When FeRh3Al2 (space group P4/mmm) (+3% uniaxial strain along [100]) is calculated with PBEsol+SOC, the DOS within ~0.2 eV of E_F is 0.564 states/eV per atom, the maximum spin magnetic moment on a single atom is 3.144 μ_B and the maximum absolute site-resolved orbital moment m_orb is 0.067 μ_B.
When InGaSSe2 (space group Cc) is calculated with r²SCAN, the formation energy per atom is -0.70 eV per atom.
When ordered Ti0.25Zr0.75Pt (space group Pmmm, No. 47) is calculated with GGA-PBEsol, the mean atomic volume is 17.6 A^3/atom.
We ran r²SCAN on CaB2C2 (space group I4/mcm, No. 140) (remark: without LO-TO splitting) and found that its ω_max(Γ) is 1297 cm⁻¹.
When molybdenum iron nickel nitride (Mo6Fe3NiN2) (space group P21, No. 4) is calculated with r²SCAN, the mean atoms-in-molecules (AIM) charge on Mo is 0.64 e, the mean atoms-in-molecules (AIM) charge on Fe is -0.07 e, the mean atoms-in-molecules (AIM) charge on Ni is -0.56 e and the mean atoms-in-molecules (AIM) charge on N is -1.55 e.
We ran r²SCAN+rVV10 on KTcH2Br8 (space group P-1) and found that its electron effective mass m* (in-plane) is 2.2 m_e, its electron effective mass for density of states calculations is 5.4 m_e, its CB effective density of states at 300 K is 3.1e+20 cm⁻³, its separation between the lowest conduction band and the next one of the same spin is 0.94 eV, its hole eff. mass is 7.5 m_e and its hole mass m_h along the layers is 6.6 m_e.
We ran r²SCAN+rVV10 shifted to the HSE06 gap on C17H12N2O3 (space group Cc, No. 9) and found that its direct absorption onset at α = 1 μm⁻¹ is 3.18 eV, its calculated excess of the optical onset over the energy gap is 0.20 eV, its direct absorption onset at α = 10 μm⁻¹ is 3.31 eV, its optical absorption coefficient for vertical transitions at a wavelength of 589 nm is 0.00 per μm and its ideal solar cell efficiency for a 0.5 μm thick absorber with direct absorption only is 3.0 %.
We ran r²SCAN on the Hf-Rh-Ir-Sn compound HfRhIrSn (space group I-4m2, No. 119) and found that its electron occupation of the 5s subshell per tin atom is 1.2, its occupied Sn 5s band center relative to the Fermi level is -9.30 eV, its electron occupation of the 5p subshell per tin atom is 2.8 and its occupied Sn 5p band center relative to the Fermi level is -4.72 eV.
We ran r²SCAN+rVV10 on the Eu-Mg-Bi compound EuMg2Bi2 (space group P-3m1, No. 164) and found that its electric field gradient (EFG) V_zz at europium nuclei is -0.55 ×10²¹ V/m², its EFG asymmetry parameter η at the Eu site is 0.00, its magnitude of e²qQ/h at the Eu site is 12.0 MHz, its highest pure quadrupole resonance frequency of europium is 3.60 MHz, its electric field gradient (EFG) V_zz at magnesium nuclei is -0.049 ×10²¹ V/m² and its EFG asymmetry parameter η at the Mg site is 0.00.
When Sr2Au12Zn5 (space group R-3m) is calculated with r²SCAN, the ε_1 at 633 nm is -17 and the ε″(633 nm) is 9.9.
When barium cobalt niobium oxide (Ba2CoNbO6) (space group I4/mmm, No. 139) is calculated with r²SCAN+U, the mean atoms-in-molecules (AIM) charge on Ba is 1.59 e, the mean atoms-in-molecules (AIM) charge on Co is 1.74 e, the mean atoms-in-molecules (AIM) charge on Nb is 2.79 e and the mean atoms-in-molecules (AIM) charge on O is -1.29 e.
We ran r²SCAN on AuAlS2 (space group R-3m) (at 300 K) and found that its wavenumber below which modes carry 50% of the heat in a polycrystal with 100 nm grains is 105 cm⁻¹ and its wavenumber below which modes carry 90% of the heat in a polycrystal with 100 nm grains is 243 cm⁻¹.